Formula	Space group	System	Method	min. optical phonon freq. at Γ (imag. as negative) [cm⁻¹]
Ta3P5	Cmcm, no. 63	(010) in-plane biaxial strain of +3%	PET-MAD-S 1.6 (machine-learned potential)	36.30